We ran r2SCAN+rVV10 on R-3m Sb(0001) on Fm-3m Al(111) and found that its work of separation is 0.702 J/m², its shortest distance across is 2.80 Å and its contact potential is 0.0858 eV.

We ran r2SCAN+rVV10 on C2/m ZnV2O6(10-1) on Fm-3m Na2Te(111) and found that its work of separation is 0.364 J/m², its shortest distance across is 2.26 Å and its interface dipole is 1.14 eV.

We ran r2SCAN+rVV10 on NbN(10-10) [P-6m2] deposited on SnF4(001) [I4/mmm] (remark: this method failed a lab check: work of separation) and found that its work of separation is 0.37 J/m².

When CaAg(001) [Cmcm] deposited on GaSe(0001) [P-6m2] is calculated with r2SCAN+rVV10 (remark: this method failed a lab check: work of separation), the work of separation is 0.54 J/m².

When BN(100) [F-43m] deposited on Al2O3(11-23) [R-3c] is calculated with r2SCAN+rVV10, the work of separation is 3.22 J/m², the shortest distance across is 1.45 Å and the interface dipole is 1.76 eV.

We ran r2SCAN+rVV10 on GeTe(110) [Fm-3m] deposited on Si2CN4(100) [Aea2] and found that its work of separation is 0.65 J/m², its shortest distance across is 1.92 Å and its interface dipole is -0.84 eV.

We ran r2SCAN+rVV10 on ThN(100) [Fm-3m] deposited on HfO2(010) [Pbca] (remark: this method failed a lab check: work of separation) and found that its work of separation is 2.59 J/m².

We ran r2SCAN+rVV10 on ZnGa2O4(100) [Fd-3m] deposited on ZrO2(001) [P42/nmc] and found that its work of separation is 2.39 J/m², its shortest distance across is 1.90 Å and its interface dipole is 0.797 eV.

We ran r2SCAN+rVV10 on ScNiSb(110) [F-43m] deposited on Y2Ti2O7(110) [Fd-3m] and found that its work of separation is 1.03 J/m², its shortest distance across is 1.92 Å and its interface dipole is 1.10 eV.

We ran r2SCAN+rVV10 on Co(111) [Fm-3m] deposited on WC(11-20) [P-6m2] and found that its work of separation is 4.51 J/m², its shortest distance across is 1.91 Å and its contact potential is 0.365 eV.

When BaTiO3(110) [P4mm] deposited on CdTe(110) [F-43m] is calculated with r2SCAN+rVV10, the work of separation is 0.40 J/m² and the shortest distance across is 2.20 Å.

When Fe3Al2Si4(010) [Cmcm] deposited on Bi2Se3(0001) [R-3m] is calculated with r2SCAN+rVV10 (remark: this method failed a lab check: work of separation), the work of separation is 1.47 J/m².